Calculated properties

With hybrid DFT (HSE06), we obtain for antifluorite Li2O a unit cell volume (Z = 4) of 95.22 Å³.
Calculations on Al1 Cr1 Mg1 O4 [#115] with r2SCANh yield a unit cell volume of 274.7 Å³, a number of atoms in the cell of 28 and a volume per atom of 9.810 Å³.
With MACE-MPA-0 (machine-learned potential), we obtain for PdAu [Pm-3m] a unit cell volume (2 atoms) of 33.75 Å³ and a volume per atom of 16.87 Å³.
With DFT (r2SCAN), we obtain for Ag2 Bi1 Nb1 O6 [#146] a unit cell volume (hexagonal axes, 30 atoms) of 423.6 Å³ and a volume per atom of 14.12 Å³.
Calculations on CsCl-type YAg with vdW-DF-cx yield a unit cell volume of 46.20 Å³ and a number of formula units Z of 1.
Calculations on CaTi2N2Cl4 [C2/m] with r2SCAN+rVV10 yield a unit cell volume (Z = 2) of 381.6 Å³ and a volume per atom of 21.20 Å³.
With vdW-DF-C09, we obtain for O2 Zr1 [#12] a unit cell volume (18 atoms) of 265.9 Å³ and a volume per atom of 14.77 Å³.
With DFT (PBEsol), we obtain for V8NiPd3 [C2/m] a unit cell volume (24 atoms) of 314.4 Å³.
Calculations on KBa4O5 [Immm] with r2SCAN+rVV10 yield a unit cell volume of 411.2 Å³ and a number of formula units Z of 2.
Calculations on Ge1 Pb1 Se2 Sn2 Te2 [#6] with r2SCAN+rVV10 yield a unit cell volume (Z = 1) of 234.0 Å³.
Calculations on RbGaTe2 [C2/c] with r2SCAN+rVV10 yield a unit cell volume (64 atoms) of 2358 Å³ and a volume per atom of 36.84 Å³.
With r2SCAN+rVV10, we obtain for Na3NbO4 [C2/m] a unit cell volume (64 atoms) of 763.5 Å³.
With DFT (r2SCAN), we obtain for As2 Cs1 K1 O6 [#5] a unit cell volume (20 atoms) of 395.0 Å³.
Calculations on Ga3 Mg1 Ru4 [#166] with PET-OMat-S (machine-learned potential) yield a unit cell volume (hexagonal axes) of 341.5 Å³ and a number of atoms in the cell of 24.
Calculations on Mo1 Ni5 Ru1 Ta1 [#25] with DFT (r2SCAN) yield a unit cell volume of 98.40 Å³ and a number of atoms in the cell of 8.
With PET-OMat-S (machine-learned potential), we obtain for Al4 Pt1 Sn1 [#123] a unit cell volume (Z = 1) of 121.3 Å³.
With DFT (r2SCAN), we obtain for C6 Si5 Sn1 [#156] a unit cell volume of 134.8 Å³, a number of formula units Z of 1 and a volume per atom of 11.23 Å³.
With PET-OMAD-S (machine-learned potential), we obtain for TaNbP2 [Pc] a unit cell volume of 124.1 Å³ and a number of formula units Z of 2.
With DFT (r2SCAN), we obtain for Fe3 Ir3 Ni1 [#63] (remark: doubtful) a unit cell volume of 358.8 Å³ and a number of formula units Z of 4.
Calculations on beta-LuBO3 with r2SCANh yield a unit cell volume (hexagonal axes, Z = 6) of 337.2 Å³.
Calculations on Co1 Sn2 [#140] with DFT (PBEsol) yield a unit cell volume of 212.8 Å³ and a number of atoms in the cell of 12.
With PET-OMAD-S (machine-learned potential), we obtain for Cu2 Hf1 Mg1 Te4 [#121] a unit cell volume of 467.9 Å³, a number of atoms in the cell of 16 and a volume per atom of 29.25 Å³.
With DFT-LDA, we obtain for S [#67] (remark: doubtful: it relaxed to a cell whose proportions differ from the given one's by over 8%) a unit cell volume of 172.3 Å³ and a number of atoms in the cell of 8.
With DFT (r2SCAN), we obtain for Ba1 Ir2 O6 [#162] a unit cell volume (Z = 1) of 135.9 Å³.